{"formula": "SnSi3", "sg": "Pm", "xc": "DFT-LDA", "unit-cell volume [Å³]": 270.2, "number of formula units Z": 3}
{"formula": "NaInSiF₆", "sg": "P312", "xc": "DFT-LDA", "conventional cell volume [Å³]": 131.5, "number of atoms in the cell": 9}
{"formula": "Rb₂ZnSiO₄", "sg": "I4̄", "xc": "r2SCAN+rVV10", "cell volume (16 atoms) [Å³]": 245.1, "volume per atom [Å³]": 15.32}
{"formula": "nickel cobalt telluride NiCo₅Te₈", "sg": "F4̄3m", "xc": "DFT (r2SCAN)", "cell volume V [Å³]": 1192, "number of formula units Z": 4}
{"formula": "indium gallium nitride InGaN₂", "sg": "P4̄m2", "xc": "DFT (PBE)", "unit cell volume [Å³]": 55.93, "number of formula units Z": 1}
{"formula": "intermetallic ScMg₄", "sg": "R3̄m", "xc": "DFT (r2SCAN)", "unit cell volume (hexagonal axes) [Å³]": 349.1, "number of atoms in the cell": 15}
{"formula": "cesium thallium selenide CsTlSe₂", "sg": "I4/mcm", "xc": "hybrid DFT (HSE06)", "unit cell volume [Å³]": 564.6, "number of atoms in the cell": 16}
{"formula": "BaB₂HfO₆", "sg": "R3̄", "xc": "DFT (r2SCAN)", "volume of the unit cell (hexagonal axes) [Å³]": 390.5, "number of atoms in the cell": 30}
{"formula": "In₂GaBP₄", "sg": "Pmm2", "xc": "DFT (PBEsol)", "unit cell volume [Å³]": 160.3, "number of formula units Z": 1}
{"formula": "potassium copper indium selenide K₂CuIn₃Se₆", "sg": "C2/c", "xc": "DFT (PBEsol)", "unit-cell volume (96 atoms) [Å³]": 2771}
{"formula": "hafnium aluminum carbide Hf₃AlC", "sg": "Pm3̄m", "xc": "rSCAN", "unit cell volume (5 atoms) [Å³]": 87.32, "volume per atom [Å³]": 17.46}
{"formula": "cadmium sulfide CdS", "sg": "P6₃/mmc", "xc": "revPBE+D3(BJ)", "cell volume V (4 atoms) [Å³]": 79.88, "volume per atom [Å³]": 19.97}